{"compound": "InAl₂BAs₄", "space_group": "R3m", "system": "(112̄0) surface, film 9.8 angstroms in thickness", "method": "HSE06", "surface electron affinity (EA) [eV]": 4.09}
{"compound": "Bi (011̄2) on top of Cu₂SnTe₃ (010)", "method": "r²SCAN+rVV10", "interfacial work of separation [J m-2]": 0.347, "shortest nearest-neighbour distance across the interface [Å]": 3.24, "work function of Bi minus that of Cu₂SnTe₃ [eV]": -0.534}
{"compound": "P213 PtAl(100) on P-62m TaN(10-11)", "method": "r²SCAN+rVV10", "interfacial work of separation [J m-2]": 2.49, "shortest nearest-neighbour distance across the interface [Å]": 1.86, "work function of PtAl minus that of TaN [eV]": 0.496}
{"compound": "Ca9Ge3N2", "space_group": "P-3m1", "method": "r2SCAN", "remark": "has imaginary modes", "lowest phonon frequency ω_min (imaginary shown as negative) [cm^-1]": -46, "high-frequency edge of the phonon DOS [cm^-1]": 467}